Formula; Symmetry; Method; Result
SnPb₂Cd₂S₅; Cm, monoclinic; HSE06; "cell volume 506.1 Å³; number of atoms in the cell 20"
NbAu₂Zn; P4/mmm, tetragonal; r2SCAN; "cell volume V 66.04 Å³; number of formula units Z 1"